Calculated properties

Crystal & Space group & Functional & Result \\
\hline
Y2Mo2Si2C & C2/m & r2SCAN & interband ε2 (3 eV) 13; interband ε2 (5 eV) 9.8 \\
intermetallic NbPd$_{3}$Al$_{2}$ & P4/mmm, #123 & r2SCAN & interband ε2 (3 eV) 9.5; interband ε2 (5 eV) 9.2 \\
intermetallic BaZnIn & P$\bar{6}$m2, #187 & r2SCAN & interband ε2 (0.5 eV) 24; interband ε2 (0.75 eV) 48; interband ε2 (1 eV) 29; interband ε2 (1.25 eV) 24; interband ε2 (1.5 eV) 23; interband ε2 (2 eV) 7.5 \\
hafnium oxide (Hf$_{4}$O) & Cmce, #64 & r2SCAN & interband ε2 (0.5 eV) 35; interband ε2 (0.75 eV) 33; interband ε2 (1 eV) 28; interband ε2 (1.25 eV) 25; interband ε2 (1.5 eV) 20; interband ε2 (2 eV) 22 \\
intermetallic TiV$_{2}$Pt & P4$_{2}$/mmc, #131 & r2SCAN & interband ε2 (3 eV) 14; interband ε2 (5 eV) 9.8 \\
Y2Pt2Si & C2/c & r2SCAN & interband ε2 (3 eV) 9.3; interband ε2 (5 eV) 8.6 \\
intermetallic ZrMnIr$_{2}$ & P4/mmm, #123 & r2SCAN & interband ε2 (0.5 eV) 25; interband ε2 (0.75 eV) 24; interband ε2 (1 eV) 25; interband ε2 (1.25 eV) 23; interband ε2 (1.5 eV) 22; interband ε2 (2 eV) 25 \\
TaNiRuZn & F-43m & r2SCAN & interband ε2 (3 eV) 17; interband ε2 (5 eV) 10 \\
yttrium indium oxide (Y$_{5}$In$_{2}$O$_{2}$) & Imma, #74 & r2SCAN & interband ε2 (3 eV) 10; interband ε2 (5 eV) 5.5 \\
PrYbSe3 & Cmcm & r2SCAN+rVV10 & interband ε2 (3 eV) 2.2; interband ε2 (5 eV) 11 \\
MoPd6Pt2 & C2/m & r2SCAN & interband ε2 (0.5 eV) 133; interband ε2 (0.75 eV) 97; interband ε2 (1 eV) 80; interband ε2 (1.25 eV) 68; interband ε2 (1.5 eV) 60; interband ε2 (2 eV) 37 \\
intermetallic Pd$_{6}$CuZn$_{2}$ & P4$_{2}$/mnm, #136 & r2SCAN & interband ε2 (3 eV) 11; interband ε2 (5 eV) 5.7 \\
intermetallic YSc$_{2}$Ni & Immm, #71 & r2SCAN & interband ε2 (3 eV) 9.7; interband ε2 (5 eV) 5.7 \\
intermetallic Ti$_{3}$Mo$_{2}$Pt & P4/mmm, #123 & r2SCAN & interband ε2 (3 eV) 17; interband ε2 (5 eV) 14 \\
niobium nickel silicide (NbNi$_{12}$Si$_{3}$) & P4/mmm, #123 & r2SCAN & interband ε2 (0.5 eV) 32; interband ε2 (0.75 eV) 54; interband ε2 (1 eV) 59; interband ε2 (1.25 eV) 53; interband ε2 (1.5 eV) 54; interband ε2 (2 eV) 31 \\
barium iridium germanide (Ba$_{3}$Ir$_{4}$Ge$_{16}$) & I4/mmm, #139 & r2SCAN & interband ε2 (3 eV) 15; interband ε2 (5 eV) 10 \\